Computed values

K₂Ni₄Te₃Se in Amm2 | SevenNet-0 (machine-learned potential) | cell volume V 496.7 Å³ | number of atoms in the cell 20
lithium hexafluorohafnate (Li₂HfF₆) in P3̄1m | PET-MAD-S 1.6+D3(BJ) (machine-learned potential) | cell volume V 96.28 Å³ | number of atoms in the cell 9
HfTeF₂ in R3m | TPSS | cell volume V (hexagonal axes, 12 atoms) 195.0 Å³ | volume per atom 16.25 Å³
Mo3O8 in C2/m | r2SCAN+U | cell volume V 345.6 Å³ | number of formula units Z 2
C16H22STi in P-1 | r2SCAN+rVV10 | cell volume V 742.4 Å³ | number of formula units Z 2
In₂AsP in Pmn2₁ | PBEsol | cell volume V 214.0 Å³ | number of formula units Z 2
Mg₅Nb₂Se₄Cl₈ in P3̄m1 | r2SCAN+rVV10 | cell volume V 404.7 Å³ | number of formula units Z 1 | volume per atom 21.30 Å³
In2S in C2/m | PBEsol | cell volume V 298.5 Å³ | number of atoms in the cell 12
Y2(CN2)3 in R-3c | r2SCAN | cell volume V (hexagonal axes, 66 atoms) 1072 Å³ | volume per atom 16.24 Å³
MgZnS₂ in P3m1 | PBEsol+D3(BJ) | cell volume V 81.10 Å³ | number of formula units Z 1
Re₂Se₃Te in P3m1 | PBE+D3(BJ) (remark: doubtful) | cell volume V 123.0 Å³ | number of formula units Z 1
NaK4NBr2 in R-3m | PBEsol | cell volume V (hexagonal axes, 24 atoms) 729.3 Å³ | volume per atom 30.39 Å³